{"formula": "CoCN2", "sg": "P63/mmc", "xc": "r²SCAN", "gap slope with pressure [meV/GPa]": -29.2, "calculated gap slope with log volume [eV]": 3.17, "calculated least direct gap slope with log volume [eV]": 3.28, "log moment slope with log volume": 0.20, "hydrostatic bulk modulus [GPa]": 109}
{"formula": "BiFe(SeO3)3", "sg": "P212121, orthorhombic", "xc": "r2SCAN+U", "gap slope with pressure [meV/GPa]": 22.5, "calculated gap slope with log volume [eV]": -0.99, "calculated least direct gap slope with log volume [eV]": -0.65, "log moment slope with log volume": -0.01, "hydrostatic bulk modulus [GPa]": 44.2}
{"formula": "Sr6Co3FeO12", "sg": "C2", "xc": "r2SCAN+U", "gap slope with pressure [meV/GPa]": -15.0, "calculated gap slope with log volume [eV]": 1.75, "calculated least direct gap slope with log volume [eV]": 0.57, "log moment slope with log volume": 0.10, "hydrostatic bulk modulus [GPa]": 117}
{"formula": "SnTe", "sg": "Pnma", "xc": "r2SCAN+rVV10", "gap slope with pressure [meV/GPa]": -217, "calculated gap slope with log volume [eV]": 5.26, "calculated least direct gap slope with log volume [eV]": 2.90, "hydrostatic bulk modulus [GPa]": 24.2, "lab value": "SnTe (cubic, Fm-3m): bulk modulus 43.3 GPa (single crystal, 250 K, from single-crystal elastic constants)"}
{"formula": "CaY2SnO6", "sg": "R3, rhombohedral", "xc": "r²SCAN", "gap slope with pressure [meV/GPa]": 42.4, "calculated gap slope with log volume [eV]": -5.67, "calculated least direct gap slope with log volume [eV]": -5.93, "hydrostatic bulk modulus [GPa]": 134}
{"formula": "MgAl2O4", "sg": "R3m", "xc": "r²SCAN", "gap slope with pressure [meV/GPa]": 45.2, "calculated gap slope with log volume [eV]": -9.03, "calculated least direct gap slope with log volume [eV]": -8.99, "hydrostatic bulk modulus [GPa]": 200, "lab value": "MgAl2O4 (spinel, Fd-3m): bulk modulus 197 GPa"}
{"formula": "Mg2NF", "sg": "I41/amd, tetragonal", "xc": "r²SCAN", "gap slope with pressure [meV/GPa]": 40.2, "calculated gap slope with log volume [eV]": -4.28, "calculated least direct gap slope with log volume [eV]": -4.18, "hydrostatic bulk modulus [GPa]": 106}
{"formula": "α-sodium vanadium trioxide", "xc": "r²SCAN", "gap slope with pressure [meV/GPa]": -16.4, "calculated gap slope with log volume [eV]": 0.55, "calculated least direct gap slope with log volume [eV]": 0.34, "hydrostatic bulk modulus [GPa]": 33.2}
{"formula": "CuMgF6", "sg": "R-3, rhombohedral", "xc": "r²SCAN", "gap slope with pressure [meV/GPa]": 3.6, "calculated gap slope with log volume [eV]": -0.13, "calculated least direct gap slope with log volume [eV]": -0.08, "log moment slope with log volume": 0.22, "hydrostatic bulk modulus [GPa]": 37.8}
{"formula": "Cs2PbThS4", "sg": "P2/m", "xc": "r2SCAN+rVV10", "gap slope with pressure [meV/GPa]": -103, "calculated gap slope with log volume [eV]": 4.25, "calculated least direct gap slope with log volume [eV]": 3.12, "hydrostatic bulk modulus [GPa]": 41.1}
{"formula": "witherite (barium carbonate)", "sg": "Pnma, orthorhombic", "xc": "r²SCAN", "gap slope with pressure [meV/GPa]": 12.3, "calculated gap slope with log volume [eV]": -0.61, "calculated least direct gap slope with log volume [eV]": -0.61, "hydrostatic bulk modulus [GPa]": 49.9, "lab value": "bulk modulus 50 GPa (witherite, diamond-anvil direct volume measurement)"}
{"formula": "NaBa4Sb3O12", "sg": "Im-3m, cubic", "xc": "r²SCAN", "gap slope with pressure [meV/GPa]": 57.4, "calculated gap slope with log volume [eV]": -6.86, "hydrostatic bulk modulus [GPa]": 119}